Simulation summary

Calculations on RuPdGe2 [P21] with PET-OMat-S (machine-learned potential) yield a volume of the conventional unit cell (Z = 2) of 120.0 Å³. Calculations on Al2AsSb [P3m1] with WC yield a volume of the conventional unit cell of 311.2 Å³, a number of atoms in the cell of 12 and a volume per atom of 25.93 Å³. With HSE06, we obtain for Ca2MgCo2 [C2/m] (remark: doubtful) a volume of the conventional unit cell (10 atoms) of 242.0 Å³. Calculations on Cr₂HfCN₂ [I4/mmm] with PBE (remark: not the ground state) yield a volume of the conventional unit cell (12 atoms) of 123.8 Å³. With LDA, we obtain for Rb₂MgZnF₆ [Fm3̄m] a volume of the conventional unit cell of 512.3 Å³ and a number of formula units Z of 4. With MS1, we obtain for Rb₃AuCl₂ [I4/mmm] a volume of the conventional unit cell (12 atoms) of 478.4 Å³. With PBEsol, we obtain for Mo₃GeSi₅ [I4mm] a volume of the conventional unit cell of 243.9 Å³, a number of formula units Z of 2 and a volume per atom of 13.55 Å³. With r2SCAN0, we obtain for Ti₂PdPtGe₂ [P4̄m2] a volume of the conventional unit cell of 102.3 Å³, a number of formula units Z of 1 and a volume per atom of 17.05 Å³. Calculations on Be₆NiZn [R3̄m] with r²SCAN yield a volume of the conventional unit cell (hexagonal axes, 24 atoms) of 212.8 Å³. Calculations on TlPS₃ [Immm] with vdW-DF3-opt2 yield a volume of the conventional unit cell (Z = 4) of 479.6 Å³. Calculations on HoFe₆Sn₆ [Immm] with r²SCAN yield a volume of the conventional unit cell of 1360 Å³, a number of atoms in the cell of 78 and a volume per atom of 17.43 Å³. Calculations on K₂PdCl₃Br [Amm2] with LC-ωPBE+SOC yield a volume of the conventional unit cell of 436.6 Å³ and a number of atoms in the cell of 14. Calculations on Au₂ZnSiTe₄ [I4̄] with PET-OMAD-S (machine-learned potential) yield a volume of the conventional unit cell of 460.1 Å³ and a number of atoms in the cell of 16. With SOGGA, we obtain for Pd₃HfSe₅ [R3] a volume of the conventional unit cell (hexagonal axes) of 501.6 Å³, a number of formula units Z of 3 and a volume per atom of 18.58 Å³. With r2SCAN+rVV10, we obtain for orthorhombic SrH₂ a volume of the conventional unit cell of 175.7 Å³, a number of atoms in the cell of 12 and a volume per atom of 14.64 Å³. Calculations on Cs2CaF4 [I4/mmm] with r²SCAN yield a volume of the conventional unit cell (Z = 2) of 299.7 Å³ and a volume per atom of 21.41 Å³.